Computed values

When CaTiSi₂O₇ (space group C2, #5) is calculated with DFT (r2SCAN) (remark: signs depend on the cell's orientation), the NLO coefficient d14 is -3.81 pm/V, the NLO coefficient d22 is -2.87 pm/V, the NLO coefficient d23 is 2.24 pm/V and the NLO coefficient d16 is 1.17 pm/V. When the (120) surface of Zr₄Zn₂O (space group Pbam, #55) is calculated with DFT (r2SCAN), the surface energy γ is 0.99 J m⁻².